Calculated properties

At the HSE06 level, ZnBeGeTe4 (I-4, no. 82) shows a volume of the unit cell (14 atoms) of 401.3 Å³. At the r2SCAN+rVV10 level, Ba2ZnSb2 (Cmc21) shows a unit-cell volume (20 atoms) of 719.4 Å³. At the PBEsol level, BiSbWO6 (Cm, no. 8) shows a unit cell volume (Z = 4) of 486.6 Å³. At the r2SCAN+U level, ReMnF6 (P2/c, no. 13) shows a unit cell volume (Z = 4) of 444.8 Å³ and a volume per atom of 13.90 Å³. According to PBE+D3, Zn4SbB3O10 (Cm, no. 8) has a unit-cell volume (36 atoms) of 418.2 Å³. At the r2SCAN level, AcMnAs2 (P4/nmm) shows a unit cell volume of 190.9 Å³ and a number of atoms in the cell of 8. At the PBE level, LuIrZn2 (Fm-3m) shows a unit cell volume (Z = 4) of 262.9 Å³ and a volume per atom of 16.43 Å³. At the r2SCAN level, Nb2Zr3Sb3 (P6_3/mcm, no. 193) shows a unit cell volume of 339.5 Å³ and a number of atoms in the cell of 16. At the r2SCAN level, Sn3CuTi5 (P6_3/mcm, no. 193) shows a cell volume V (18 atoms) of 321.1 Å³. According to PBEsol, PtTi2ScN (I4/mcm, no. 140) has a unit cell volume (Z = 4) of 282.7 Å³. At the r2SCAN level, TlCl (F-43m, no. 216) shows a volume of the conventional unit cell (Z = 4) of 359.5 Å³. At the r2SCAN level, Zr6CdMg (Cmmm, no. 65) shows a unit cell volume (16 atoms) of 357.1 Å³.